First-principles data

YRu3Si2 in P6/mmm / GGA-PBEsol / unit cell volume (6 atoms): 94.30 Å³
RuRh2Pt6 in C2/m, No. 12 / PET-OMAD-S (machine-learned potential) / unit cell volume: 260.1 Å³ / number of formula units Z: 2
Y2ScRhPd2Sn3 in Amm2, No. 38 / r2SCAN meta-GGA / unit cell volume: 372.4 Å³ / number of atoms in the cell: 18
AcPt3 in Pm-3m, No. 221 / GGA-PBEsol / unit cell volume: 76.68 Å³ / number of atoms in the cell: 4
Ti5N2 in C2/c, No. 15 / DFT-LDA / unit cell volume: 349.7 Å³ / number of atoms in the cell: 28 / volume per atom: 12.49 Å³
L12 PtPd3 in Pm-3m, No. 221 / GGA-PBEsol / unit cell volume: 58.44 Å³ / number of formula units Z: 1
TiSiGe in Pnma, No. 62 / r2SCAN meta-GGA / unit cell volume (12 atoms): 179.7 Å³
TmCrGe in P4/nmm / r2SCAN meta-GGA / unit cell volume (Z = 2): 116.9 Å³
CaTaN2 in I41/amd, No. 141 / GGA-PBEsol / unit cell volume: 186.3 Å³ / number of atoms in the cell: 16
Sn(PO4)(OH) in P-1, No. 2 / r2SCAN meta-GGA / unit cell volume: 185.1 Å³ / number of atoms in the cell: 16
Ca2MnCrO6 in P-1, No. 2 / r2SCAN+U / unit cell volume: 208.0 Å³ / number of formula units Z: 2
RbTlI2 in R3m / r2SCAN+SOC / unit cell volume (hexagonal axes): 565.0 Å³ / number of atoms in the cell: 12
Nb7Pt in F4132, No. 210 / r2SCAN meta-GGA / unit cell volume (64 atoms): 1139 Å³ / volume per atom: 17.79 Å³
HfZrSeS5 in Pm, No. 6 / r2SCAN+rVV10 / unit cell volume (8 atoms): 170.4 Å³
δ′-Ti2N / GGA-PBEsol / unit cell volume (12 atoms): 148.0 Å³
gamma-Ni / PET-OMat-S (machine-learned potential) / unit cell volume: 43.06 Å³ / number of atoms in the cell: 4
In4P2NSb in Cm / r2SCAN meta-GGA / unit cell volume (Z = 2): 395.0 Å³
RbAlAsH in P3m1, No. 156 / r2SCAN meta-GGA / unit cell volume: 91.88 Å³ / number of formula units Z: 1 / volume per atom: 22.97 Å³
Be6TeS5 in Cm, No. 8 / PET-MAD-S 1.6 (machine-learned potential) / unit cell volume: 373.8 Å³ / number of atoms in the cell: 24
KIn3S4 in I422, No. 97 / r2SCAN meta-GGA / unit cell volume (16 atoms): 408.6 Å³
Nd5SbTe4 in I4/m, No. 87 / r2SCAN+rVV10 / unit cell volume: 636.6 Å³ / number of atoms in the cell: 20
Zn4SSe2Te in P3m1 / PET-MAD-S 1.6 (machine-learned potential) / unit cell volume (8 atoms): 186.8 Å³
PbInTeI in C2/m, No. 12 / rev-vdW-DF2 / unit cell volume (Z = 4): 567.2 Å³
MgZn5S6 in C222, No. 21 / PET-OMAD-S+D3(BJ) (machine-learned potential) / unit cell volume (24 atoms): 460.5 Å³
BaMoSbO6 in P312, No. 149 / GGA-PBEsol / unit cell volume: 140.0 Å³ / number of formula units Z: 1
In2Ga3N5 in R3m / r2SCAN meta-GGA / unit cell volume (hexagonal axes): 392.6 Å³ / number of formula units Z: 3
sphalerite ZnTe / GGA-PBEsol / unit cell volume (Z = 4): 223.0 Å³
Mg3Zn3Se4Te2 in P3m1 / AM05 / unit cell volume (12 atoms): 319.0 Å³
CsRb2InBr3Cl in Pm, No. 6 / GGA-PBEsol / unit cell volume: 313.4 Å³ / number of formula units Z: 1 / volume per atom: 39.17 Å³
Zr3O in P-31c, No. 163 / SevenNet-l3i5 (machine-learned potential) / unit cell volume (Z = 4): 290.3 Å³
MgRh4ZnGa2 in I-4m2 / GGA-PBEsol / unit cell volume (32 atoms): 432.2 Å³
Tl2SiF6 in Fm-3m / r2SCAN+rVV10 / unit cell volume: 580.0 Å³ / number of atoms in the cell: 36